First-principles data

tantalum phosphide (TaP) (I41md) | DFT-PBEsol | unit cell volume (8 atoms) 124.0 Å³ | volume per atom 15.50 Å³
WPt2SSe5 (P3m1) | r2SCAN+rVV10 | unit cell volume 191.0 Å³ | number of formula units Z 1
Rb2K2AgAuSb2 (Pm) | PET-MAD-S 1.6 (machine-learned potential) | unit cell volume (Z = 2) 574.5 Å³
Ba3PaZr2O9 (P-3m1) | DFT-r2SCAN | unit cell volume (15 atoms) 238.0 Å³ | volume per atom 15.87 Å³
Y12O12(CN2)4TeSe (P2/m) | r2SCANh | unit cell volume (38 atoms) 569.6 Å³ | volume per atom 14.99 Å³
lithium mercury sulfide (Li4HgS3) (P4/mmm) | DFT-r2SCAN | unit cell volume (Z = 1) 172.9 Å³
Y8Ge3PTe4 (R-3m) | r2SCAN+rVV10 | unit cell volume (hexagonal axes) 1295 Å³ | number of atoms in the cell 48 | volume per atom 26.98 Å³
K2TeBr4 (I4/mmm) | r2SCAN+rVV10 | unit cell volume (14 atoms) 481.9 Å³
CuGeSbTe (R3m) | DFT-PBEsol | unit cell volume (hexagonal axes) 320.0 Å³ | number of formula units Z 3
intermetallic Ti6ReMoNi4 (I4/mmm) | optB88-vdW | unit cell volume (Z = 2) 340.5 Å³ | volume per atom 14.19 Å³
rubidium gold oxide (RbAu3O2) (P-3m1) | DFT-PBE | unit cell volume (Z = 1) 161.6 Å³
yttrium zirconium germanide (YZr2Ge4) (Immm) | DFT-PBEsol | unit cell volume (14 atoms) 274.4 Å³
Th2HfZr3Se6S6 (P1) | rev-vdW-DF2 | unit cell volume (18 atoms) 448.7 Å³
PoSe3 (Im-3m) | PET-MAD-S 1.6 (machine-learned potential) | unit cell volume 207.9 Å³ | number of atoms in the cell 8
SrFeCo4O7 (Cmc21) | PBE+U | unit cell volume (52 atoms) 646.9 Å³
uranium iron germanide (UFe2Ge2) (I4/mmm) | DFT-r2SCAN (remark: doubtful) | unit cell volume (Z = 2) 168.7 Å³ | volume per atom 16.87 Å³
Tl2MnSnSe4 (I-42m) | r2SCAN+rVV10 | unit cell volume (Z = 2) 435.5 Å³
lithium magnesium silicide (LiMg2Si) (Fm-3m) | DFT-HSE06 | unit cell volume (16 atoms) 286.7 Å³ | volume per atom 17.92 Å³
TiSn2S2Se4 (C2/m) | r2SCAN+D3(BJ) | unit cell volume (Z = 2) 432.5 Å³
Sc2Ru3Ni (R-3m) | DFT-PBEsol | unit cell volume (hexagonal axes) 273.5 Å³ | number of atoms in the cell 18 | volume per atom 15.20 Å³
Si3GeC4 (Amm2) | GFN1-xTB (tight binding) | unit cell volume 193.7 Å³ | number of atoms in the cell 16
Dion–Jacobson layered perovskite CsBa2Ta3O10 | DFT-r2SCAN | unit cell volume (Z = 1) 249.6 Å³ | volume per atom 15.60 Å³
intermetallic Ti2W5 (R-3m) | PET-OMAD-S (machine-learned potential) | unit cell volume (hexagonal axes) 327.7 Å³ | number of atoms in the cell 21
sodium zinc aluminum fluoride (Na2ZnAlF7) (Imma) | DFT-r2SCAN | unit cell volume 523.6 Å³ | number of atoms in the cell 44